DFT results

ZnAs2O4 (space group P21/c), Cl on O's site, site 4e at 0.01 0.23 0.81; HSE06; transition level above valence band (+1/0): 3.30 eV; transition level below conduction band (+1/0): 1.54 eV; transition level above valence band (0/-1): 3.52 eV; transition level below conduction band (0/-1): 1.33 eV
strontium magnesium uranium oxide Sr2MgUO6 (space group P2_1/c), V_Sr; r²SCAN with HSE06 band edges; transition level above valence band (+1/-1): 1.07 eV; transition level below conduction band (+1/-1): 2.96 eV; transition level above valence band (-1/-2): 1.07 eV; transition level below conduction band (-1/-2): 2.96 eV
yttrium carbodiimide (Y2(CN2)3) (space group R-3c), N_i; HSE06; transition level above valence band (+1/-1): 2.81 eV; transition level below conduction band (+1/-1): 2.42 eV; transition level above valence band (-1/-3): 5.06 eV; transition level below conduction band (-1/-3): 0.16 eV
strontium gallium aluminum sulfide SrGaAlS4 (space group P4/nbm), V_Al; r²SCAN with HSE06 band edges (remark: further charges may be stable); transition level above valence band (-2/-3): 2.76 eV; transition level below conduction band (-2/-3): 0.98 eV
α-Si3N4 (space group P31c), Si vacancy, site 6c at 0.08 0.51 0; HSE06 (remark: further charges may be stable); transition level above valence band (+3/+2): 0.70 eV; transition level below conduction band (+3/+2): 5.43 eV; transition level above valence band (+2/0): 1.35 eV; transition level below conduction band (+2/0): 4.78 eV; transition level above valence band (0/-1): 1.43 eV; transition level below conduction band (0/-1): 4.71 eV
Cu2In2SeS3 (space group C2), Cu vacancy; r²SCAN with HSE06 band edges; transition level above valence band (0/-1): 0.05 eV; transition level below conduction band (0/-1): 1.04 eV
rock-salt CaSe (space group Fm-3m), Ca vacancy; r²SCAN+rVV10 with HSE06 band edges; transition level above valence band (-1/-2): 0.84 eV; transition level below conduction band (-1/-2): 2.13 eV
cubic hafnium pyrovanadate (space group Pa-3), vanadium-on-Hf antisite defect; r²SCAN with HSE06 band edges; transition level above valence band (+1/0): 2.42 eV; transition level below conduction band (+1/0): 1.73 eV; transition level above valence band (0/-1): 2.98 eV; transition level below conduction band (0/-1): 1.16 eV; transition level above valence band (-1/-2): 3.78 eV
beta-gallium(II) sulfide, Cl_S; r²SCAN+rVV10 with HSE06 band edges; transition level above valence band (+1/0): 1.57 eV; transition level below conduction band (+1/0): 0.83 eV; transition level above valence band (0/-1): 1.70 eV; transition level below conduction band (0/-1): 0.70 eV
hafnon (hafnium silicate), Ti_Hf; r2SCAN; transition level above valence band (0/-1): 3.42 eV; transition level above valence band (-1/-2): 5.59 eV
alpha-alumina, F_O-Ge_Al associate; PBE0; transition level above valence band (+2/0): 4.99 eV
4H-SiC (space group P63mc), Cl on C's site next to N on C's site; r2SCAN (remark: Cl_C–N_C(+4) may not be converged); transition level above valence band (+4/+3): 0.82 eV
Li2Mg2(SO4)3 (space group Pbcn), Al_Mg; r²SCAN with HSE06 band edges; transition level above valence band (+1/-1): 5.02 eV; transition level below conduction band (+1/-1): 2.75 eV
ordered Hf0.5Zr0.5O2 (space group Pc), Ga_Hf-Y_Zr associate, alloy in an ordered configuration; PBE0; transition level above valence band (0/-2): 1.76 eV
GeAsSe (space group Pnna), V_As; r²SCAN+rVV10 with HSE06 band edges; transition level above valence band (-1/-2): 2.01 eV; transition level below conduction band (-1/-2): 0.25 eV; transition level above valence band (-2/-3): 2.11 eV; transition level below conduction band (-2/-3): 0.16 eV
Na5Nd4Si4O16F (space group I-4), F_O, Wyckoff site 8g, x = 0.2, y = 0.77, z = 0.05; r²SCAN with HSE06 band edges (remark: 4f levels left out); transition level above valence band (+1/-1): 5.08 eV; transition level below conduction band (+1/-1): 1.24 eV
hafnium oxide (HfO2) (space group Pca2_1), Sc_Hf-Sr_Hf associate; r2SCAN (remark: the host may rearrange around Sc_Hf–Sr_Hf(+2); the host may rearrange around Sc_Hf–Sr_Hf(+1)); transition level above valence band (+2/+1): -0.22 eV
Ba3Si4P6 (space group P21/m), interstitial H; DD-RSH-CAM; transition level above valence band (+1/0): 1.13 eV; transition level below conduction band (+1/0): 0.00 eV
orthorhombic tantalum(V) nitride, Ru_Ta, Wyckoff site 8f, x = 0, y = 0.13, z = 0.56; r²SCAN with HSE06 band edges; transition level above valence band (-1/-2): 1.57 eV; transition level below conduction band (-1/-2): 0.66 eV; transition level above valence band (-2/-3): 2.16 eV; transition level below conduction band (-2/-3): 0.07 eV
copper tantalum telluride (Cu3TaTe4) (space group P-43m), H_i; HSE06; transition level above valence band (+1/0): 0.55 eV; transition level below conduction band (+1/0): 1.17 eV; transition level above valence band (0/-1): 0.77 eV; transition level below conduction band (0/-1): 0.95 eV
cesium erbium zinc selenide CsErZnSe3 (space group Cmcm), N_Se, multiplicity 4, Wyckoff letter c, fractional position 0, 0.95, 0.25; DD-RSH-CAM (remark: further charges may be stable; 4f levels left out); transition level above valence band (+1/0): 0.15 eV; transition level below conduction band (+1/0): 3.49 eV; transition level above valence band (0/-1): 0.86 eV; transition level below conduction band (0/-1): 2.78 eV
platinum tin telluride PtSnTe (space group Pca2_1), H_i; r²SCAN with HSE06 band edges; transition level above valence band (+1/0): 0.16 eV; transition level below conduction band (+1/0): 0.01 eV
calcium magnesium nitride (CaMg2N2) (space group P-3m1), Mg_Ca; r²SCAN with HSE06 band edges; transition level above valence band (+1/0): 0.02 eV; transition level below conduction band (+1/0): 3.24 eV
chalcopyrite GaAs0.5P0.5, Cr_Ga; HSE06; transition level above valence band (+1/0): 0.20 eV; transition level below conduction band (+1/0): 1.85 eV; transition level above valence band (0/-1): 0.88 eV; transition level below conduction band (0/-1): 1.18 eV; transition level above valence band (-1/-2): 1.85 eV; transition level below conduction band (-1/-2): 0.20 eV
amorphous LaAlO (atomic ratio La:Al:O = 20:20:60), Cl_O, mean value for the sites sampled; HSE06 (remark: this method failed its lab check; a learned potential made the glass; the carrier often lies away from the defect); transition level above valence band (+1/0): 4.70 eV; transition level below conduction band (+1/0): 0.57 eV; transition level above valence band (0/-1): 4.54 eV; transition level below conduction band (0/-1): 0.72 eV; transition level above valence band (+1/-1): 4.62 eV; transition level below conduction band (+1/-1): 0.65 eV
Sn2O3 (space group R-3), O vacancy; r²SCAN+rVV10 with HSE06 band edges; transition level above valence band (+2/+1): 0.33 eV; transition level below conduction band (+2/+1): 2.89 eV; transition level above valence band (+1/0): 0.41 eV; transition level below conduction band (+1/0): 2.80 eV; transition level above valence band (0/-1): 2.22 eV; transition level below conduction band (0/-1): 0.99 eV
aluminum vanadate (AlVO4) (space group C2/m), Mg_Al; r²SCAN with HSE06 band edges; transition level above valence band (0/-1): 0.75 eV; transition level below conduction band (0/-1): 3.12 eV
WO3 (space group Pbcn), interstitial Li; r²SCAN with HSE06 band edges; transition level above valence band (+1/0): 2.88 eV; transition level below conduction band (+1/0): 0.00 eV
c-indium oxide, F_i; PBE0 (remark: F_i can rearrange into a lower defect); transition level above valence band (0/-1): 1.37 eV
barium yttrium gallium telluride Ba2YGaTe5 (space group Cmc2_1), Ga_Y; DD-RSH-CAM; transition level above valence band (+2/0): 0.08 eV; transition level below conduction band (+2/0): 1.27 eV
Ba5P2O2 (space group Ima2), P vacancy; HSE06 (remark: further charges may be stable); transition level above valence band (+3/+2): 0.09 eV; transition level below conduction band (+3/+2): 1.78 eV; transition level above valence band (+2/+1): 0.94 eV; transition level below conduction band (+2/+1): 0.93 eV; transition level above valence band (+1/0): 1.61 eV; transition level below conduction band (+1/0): 0.26 eV
thallium bismuth telluride (TlBiTe2) (space group R-3m), N_Te; r²SCAN+rVV10 with HSE06 band edges; transition level above valence band (0/-1): 0.00 eV; transition level below conduction band (0/-1): 0.67 eV